Simulation summary

GGA-PBE predicts that BeZnSe2 [P3m1] has a static ε_r of 9. r²SCAN gives K2Si4O9 [P212121] a static ε_r of 7. r2SCAN+rVV10 gives tetragonal CsSeCN [P4mm, No. 99] a static ε_r of 6. r²SCAN gives monoclinic GeSi5N8 [Pm, No. 6] a static ε_r of 8. LDA predicts that tetragonal Al3P2As [I-4m2, No. 119] has a static ε_r of 11. r2SCAN+rVV10 gives monoclinic HgPtS2 [C2/m, No. 12] a static ε_r of 12. r²SCAN predicts that tetragonal Sr2ZrGeO6 [I4/m, No. 87] has a static ε_r of 25. GGA-PBE gives rhombohedral LiPF6 [R-3, No. 148] ((0001) in-plane biaxial strain of +2%) a static ε_r of 7. r²SCAN gives orthorhombic Al2VO4(PO4) [Amm2, No. 38] a static ε_r of 9. GGA-PBE gives Ga2Al2P3As [Cm] a static ε_r of 12. GGA-PBEsol gives hexagonal Hf2N2S [P6_3/mmc, No. 194] a static ε_r of 20. r²SCAN predicts that tetragonal BaMgPF [P4/nmm, No. 129] has a static ε_r of 13. r2SCAN+D4 predicts that monoclinic Sc2(CN2)3 [C2/m, No. 12] has a static ε_r of 11. r²SCAN gives rhombohedral Na2TlBiSe4 [R-3m, No. 166] a static ε_r of 34. r²SCAN gives Sn2TeI2 [P-3m1] a static ε_r of 138. r²SCAN predicts that tetragonal MgBe4S5 [I-4, No. 82] has a static ε_r of 7.